DFT results

r²SCAN+rVV10 predicts that NaTlMg2Cl6 (space group P-31m) has a volume of the conventional unit cell of 262.0 Å³, a number of atoms in the cell of 10 and a volume per atom of 26.20 Å³.